DFT results

According to r²SCAN with HSE06 band edges, the Hf self-interstitial in Hf2N2S (Immm, no. 71) (growth conditions giving the lowest defect formation energy) (remark: further charges may be stable) has a formation energy at the VBM for charge state +4 of -3.93 eV, a formation energy at the VBM for charge state +3 of -2.94 eV, a formation energy at the VBM for charge state +2 of -1.63 eV and a formation energy at the VBM for charge state +1 of 0.56 eV.
According to r²SCAN+rVV10 with HSE06 band edges, a Se substitutional on As in Sr2MgAs2 (Cmc2_1, no. 36) (4a site, fractional coordinates 0, 0.44, 0.8, growth limit where the defect forms most readily) (remark: further charges may be stable) has a formation energy at the VBM for charge state +1 of -0.54 eV and a formation energy at the VBM for charge state 0 of 1.28 eV.
According to r²SCAN with HSE06 band edges, a Bi substitutional on Ga in cubic GaAs (growth conditions giving the lowest defect formation energy) (remark: further charges may be stable) has a formation energy at the VBM for charge state +2 of 0.85 eV, a formation energy at the VBM for charge state +1 of 1.07 eV and a formation energy at the VBM for charge state 0 of 1.81 eV.
At the r²SCAN with HSE06 band edges level, a Ga-on-N antisite in Ga7BN8 (Cm, no. 8) (4b (0.08 0.28 0.53), allowed μi giving the lowest defect E_form) (remark: further charges may be stable) shows a formation energy at the VBM for charge state +1 of 2.24 eV, a formation energy at the VBM for charge state 0 of 4.50 eV and a formation energy at the VBM for charge state -1 of 7.36 eV.
According to r²SCAN with HSE06 band edges, a P substitutional on N in cubic spinel Ge3N4 (in equilibrium with the host's decomposition products) (remark: further charges may be stable) has a formation energy at the VBM for charge state +2 of 2.98 eV, a formation energy at the VBM for charge state +1 of 3.81 eV, a formation energy at the VBM for charge state 0 of 5.00 eV and a formation energy at the VBM for charge state -1 of 8.50 eV.
At the r²SCAN with HSE06 band edges level, a Li substitutional on Mg in Mg3BN3 (P6_3/mmc, no. 194) (4f site at (1/3, 2/3, 0.12), at the chemical potential limit minimizing the defect formation energy) (remark: further charges may be stable) shows a formation energy at the VBM for charge state 0 of 1.36 eV and a formation energy at the VBM for charge state -1 of 2.50 eV.
According to r²SCAN with HSE06 band edges, N on O's site in SrO3 (Aea2) (site 4a at 0 0 0.47, in equilibrium with the phases into which the crystal would decompose) has a formation energy at the VBM for charge state +1 of 0.91 eV, a formation energy at the VBM for charge state 0 of 2.12 eV and a formation energy at the VBM for charge state -1 of 5.18 eV.
At the r²SCAN with HSE06 band edges level, a N substitutional on O in Ca2Ge7O16 (P-4b2, no. 117) (Wyckoff 8i, x = 0.07, y = 0.86, z = 0.34, growth conditions giving the defect its lowest formation energy) shows a formation energy at the VBM for charge state +3 of -1.42 eV, a formation energy at the VBM for charge state +2 of 0.21 eV, a formation energy at the VBM for charge state 0 of 2.79 eV and a formation energy at the VBM for charge state -1 of 5.41 eV.
At the r²SCAN with HSE06 band edges level, the O self-interstitial in Ba3(VO)2(PO4)4 (P-1, no. 2) (in equilibrium with the host's decomposition products) shows a formation energy at the VBM for charge state +2 of 1.02 eV, a formation energy at the VBM for charge state +1 of 1.34 eV, a formation energy at the VBM for charge state 0 of 2.73 eV, a formation energy at the VBM for charge state -1 of 5.38 eV and a formation energy at the VBM for charge state -2 of 7.33 eV.
At the r²SCAN with HSE06 band edges level, a F substitutional on O in RbZn4(BO3)3 (P2/c, no. 13) (Wyckoff site 4g, x = 0.04, y = 0.25, z = 0.89, growth conditions minimizing the defect's E_form) (remark: further charges may be stable) shows a formation energy at the VBM for charge state +1 of -1.94 eV and a formation energy at the VBM for charge state -1 of 5.74 eV.
At the r²SCAN with HSE06 band edges level, Mg on La's site in La2(SeO3)3 (Pnma) (in the growth that favours it most) (remark: further charges may be stable) shows a formation energy at the VBM for charge state +1 of 1.73 eV, a formation energy at the VBM for charge state 0 of 2.42 eV and a formation energy at the VBM for charge state -1 of 3.54 eV.
According to r²SCAN with HSE06 band edges, a Fe substitutional on Ti in rutile (TiO2) (growth conditions giving the lowest defect formation energy) (remark: further charges may be stable) has a formation energy at the VBM for charge state +3 of 0.14 eV, a formation energy at the VBM for charge state +1 of 0.06 eV, a formation energy at the VBM for charge state 0 of 1.04 eV, a formation energy at the VBM for charge state -1 of 2.16 eV and a formation energy at the VBM for charge state -2 of 4.71 eV.
At the r²SCAN with HSE06 band edges level, an O vacancy in andalusite (Al2SiO5) (Wyckoff site 4g, x = 0.08, y = 0.14, z = 0, growth conditions minimizing the defect's E_form) (remark: further charges may be stable) shows a formation energy at the VBM for charge state +2 of -5.20 eV, a formation energy at the VBM for charge state +1 of -1.71 eV and a formation energy at the VBM for charge state 0 of 1.58 eV.
At the r²SCAN with HSE06 band edges level, a Li substitutional on Cd in ordered Mg0.5Cd0.5O (Cm, no. 8) (2a site, fractional coordinates 0.75, 0, 0.23, growth limit where the defect forms most readily) shows a formation energy at the VBM for charge state +1 of 1.43 eV, a formation energy at the VBM for charge state 0 of 1.47 eV and a formation energy at the VBM for charge state -1 of 2.51 eV.
According to r²SCAN+rVV10 with HSE06 band edges, the S self-interstitial in ordered Hg0.75Zn0.25S (P-43m, no. 215) (growth conditions giving the lowest defect formation energy) (remark: further charges may be stable) has a formation energy at the VBM for charge state +4 of 0.10 eV, a formation energy at the VBM for charge state +3 of 0.24 eV, a formation energy at the VBM for charge state +2 of 0.29 eV, a formation energy at the VBM for charge state +1 of 0.82 eV and a formation energy at the VBM for charge state 0 of 1.44 eV.
At the r²SCAN+rVV10 with HSE06 band edges level, a Gd substitutional on Ag in K3Ag3As2 (R-3m, no. 166) (growth conditions giving the lowest defect formation energy) shows a formation energy at the VBM for charge state +2 of 2.12 eV, a formation energy at the VBM for charge state +1 of 2.44 eV, a formation energy at the VBM for charge state 0 of 3.58 eV and a formation energy at the VBM for charge state -1 of 5.44 eV.